Computed values

Crystal  Symmetry  Case  measured  Method  Result
zinc-blende ZnO  -  (001) in-plane biaxial strain of -0.75%  unstrained ZnO (P63mc): thermal conductivity 60 W/(m K), thermal conductivity 54 W/(m K) (single crystal, along c, 300 K); unstrained ZnO (wurtzite, P63mc): thermal conductivity 60 W/(m K) (in the basal plane)  DFT-PBEsol  softest optical mode frequency at q = 0 (negative if unstable) 384.6 cm^-1; average κ_L at 300 K 52.97 W m-1 K-1; κ_L perpendicular to c at 300 K 51.89 W m-1 K-1; c-axis lattice thermal conductivity at 300 K 55.12 W m-1 K-1; mean κ_lat of the monoisotopic crystal at T = 300 K 59.44 W m-1 K-1
ScVB4  Cmmm, orthorhombic  -  -  DFT-PBE  formation energy from the elements -0.75 eV atom⁻¹